Computed values

When Ag$_{12}$GaAl$_{6}$ in #148 is calculated with r2SCAN, the energy above hull is 44 meV/atom, the cohesive energy is 3.11 eV/atom, the states at Fermi level is 0.27 per eV per atom, the unenhanced Sommerfeld coefficient is 12.0 mJ/(mol K²) and the density is 8.08 g/cm³.

When NbRhPtZn in I-4m2 is calculated with r2SCAN, the energy above hull is 15 meV/atom, the cohesive energy is 5.39 eV/atom, the states at Fermi level is 0.35 per eV per atom, the unenhanced Sommerfeld coefficient is 3.28 mJ/(mol K²), the density is 12.72 g/cm³ and the formation energy with spin-orbit coupling is -0.631 eV/atom.

When FeNiSb$_{4}$ in #10 is calculated with r2SCAN, the energy above hull is 41 meV/atom, the cohesive energy is 3.31 eV/atom, the states at Fermi level is 0.24 per eV per atom, the unenhanced Sommerfeld coefficient is 3.30 mJ/(mol K²), the density is 8.00 g/cm³ and the formation energy with spin-orbit coupling is -0.056 eV/atom. When Fe0.5Ni0.5Sb2 (alloy, loellingite, Pnnm) is measured, the density is 8.12 g/cm³.

When Ta$_{5}$Mn$_{4}$Fe in #123 is calculated with r2SCAN, the energy above hull is 16 meV/atom, the cohesive energy is 5.84 eV/atom, the states at Fermi level is 0.41 per eV per atom, the unenhanced Sommerfeld coefficient is 9.6 mJ/(mol K²), the density is 13.86 g/cm³ and the formation energy with spin-orbit coupling is -0.121 eV/atom.

We ran r2SCAN on La$_{3}$Ce$_{2}$UN$_{6}$ in #12 and found that its energy above hull is 0.0 meV/atom, its cohesive energy is 6.14 eV/atom, its states at Fermi level is 0.38 per eV per atom, its unenhanced Sommerfeld coefficient is 10.8 mJ/(mol K²), its density is 8.35 g/cm³ and its formation energy with spin-orbit coupling is -1.659 eV/atom.

When Ag4TeF10 in I4/m is calculated with r2SCAN, the energy above hull is 107 meV/atom, the cohesive energy is 3.03 eV/atom, the states at Fermi level is 0.34 per eV per atom, the unenhanced Sommerfeld coefficient is 12.2 mJ/(mol K²), the density is 6.05 g/cm³ and the formation energy with spin-orbit coupling is -1.527 eV/atom.

We ran r2SCAN on Y$_{4}$Sn$_{2}$Ge in #12 and found that its energy above hull is 94 meV/atom, its cohesive energy is 4.68 eV/atom, its states at Fermi level is 0.48 per eV per atom, its unenhanced Sommerfeld coefficient is 7.91 mJ/(mol K²), its density is 5.69 g/cm³ and its formation energy with spin-orbit coupling is -0.836 eV/atom.

When double perovskite Sr$_{2}$NiReO$_{6}$ is calculated with r²SCAN+U, the energy above hull is 8 meV/atom, the states at Fermi level is 0.40 per eV per atom, the unenhanced Sommerfeld coefficient is 9.3 mJ/(mol K²), the density is 7.03 g/cm³ and the formation energy with spin-orbit coupling is -2.413 eV/atom.

When MoCoP in #189 is calculated with r2SCAN, the energy above hull is 7 meV/atom, the cohesive energy is 5.13 eV/atom, the states at Fermi level is 0.51 per eV per atom, the unenhanced Sommerfeld coefficient is 3.63 mJ/(mol K²) and the density is 8.60 g/cm³.

When Hf$_{6}$NbAl$_{5}$ in #65 is calculated with r2SCAN, the energy above hull is 107 meV/atom, the cohesive energy is 5.55 eV/atom, the states at Fermi level is 0.61 per eV per atom, the unenhanced Sommerfeld coefficient is 17.3 mJ/(mol K²), the density is 9.53 g/cm³ and the formation energy with spin-orbit coupling is -0.332 eV/atom.

We ran r²SCAN+rVV10 on Cs2TlCu2Br7 in I4/mmm and found that its energy above hull is 33 meV/atom, its cohesive energy is 2.94 eV/atom, its states at Fermi level is 0.21 per eV per atom, its unenhanced Sommerfeld coefficient is 6.0 mJ/(mol K²), its density is 5.32 g/cm³ and its formation energy with spin-orbit coupling is -1.040 eV/atom.

We ran r2SCAN on Ti$_{4}$In$_{2}$C in #141 and found that its energy above hull is 29 meV/atom, its cohesive energy is 4.97 eV/atom, its states at Fermi level is 0.41 per eV per atom, its unenhanced Sommerfeld coefficient is 6.79 mJ/(mol K²) and its density is 6.29 g/cm³.